First-principles data

We ran DFT-r2SCAN on Ag2CdSiSe2S2 (C2) and found that its elastic modulus c44 is 21.8 GPa, its elastic modulus c55 is 14.8 GPa, its elastic modulus c66 is 20.5 GPa, its elastic modulus c15 is -3.2 GPa, its elastic modulus c25 is -0.3 GPa and its elastic modulus c35 is 4.3 GPa. When Ru2GeSb (Pmc21) is calculated with DFT-r2SCAN, the elastic modulus c44 is 75.6 GPa, the elastic modulus c55 is 120 GPa and the elastic modulus c66 is 87.9 GPa. We ran DFT-r2SCAN on Ca6InN5 (P63/mcm) (remark: elastically unstable) and found that its elastic modulus c11 is 113 GPa, its elastic modulus c12 is 74.5 GPa, its elastic modulus c13 is 22.7 GPa, its elastic modulus c33 is 148 GPa and its elastic modulus c44 is -16.3 GPa. When CsLi2Br3 (cesium lithium bromide) (Immm, orthorhombic) is calculated with r²SCAN+rVV10, the elastic modulus c44 is 5.9 GPa, the elastic modulus c55 is 11.0 GPa and the elastic modulus c66 is 22.1 GPa. When the La-Y-Mg-Ir compound LaY2Mg3Ir3 (Amm2, orthorhombic) is calculated with DFT-r2SCAN, the elastic modulus c11 is 136 GPa, the elastic modulus c12 is 74.8 GPa, the elastic modulus c13 is 80.1 GPa, the elastic modulus c22 is 142 GPa, the elastic modulus c23 is 62.5 GPa and the elastic modulus c33 is 128 GPa. We ran DFT-r2SCAN on GdAlO3 perovskite (Pnma) and found that its elastic modulus c44 is 147 GPa, its elastic modulus c55 is 103 GPa and its elastic modulus c66 is 160 GPa. We ran DFT-r2SCAN on Ag2B2SeS3 (C2) and found that its elastic modulus c46 is -9.0 GPa. When the Sc-Ni-Pd compound Sc6NiPd5 (Immm, orthorhombic) is calculated with DFT-r2SCAN, the elastic modulus c44 is 44.8 GPa, the elastic modulus c55 is 36.9 GPa and the elastic modulus c66 is 44.4 GPa. We ran DFT-r2SCAN on the Ca-La-Au compound CaLa2Au8 (C2/m, monoclinic) and found that its elastic modulus c46 is 6.2 GPa. When Cs2NbSCl5 (I4mm, tetragonal) is calculated with r²SCAN+rVV10, the elastic modulus c11 is 30.3 GPa, the elastic modulus c12 is 7.2 GPa, the elastic modulus c13 is 11.8 GPa, the elastic modulus c33 is 22.6 GPa, the elastic modulus c44 is 9.8 GPa and the elastic modulus c66 is 5.3 GPa. We ran DFT-r2SCAN on La2RhGe2 (C2/m) and found that its elastic modulus c46 is -4.2 GPa. When the Y-Sc-Zr compound YSc2Zr (C2/m, monoclinic) is calculated with DFT-r2SCAN, the elastic modulus c44 is 20.2 GPa, the elastic modulus c55 is 31.7 GPa, the elastic modulus c66 is 32.1 GPa, the elastic modulus c15 is 6.5 GPa, the elastic modulus c25 is -5.1 GPa and the elastic modulus c35 is -4.9 GPa.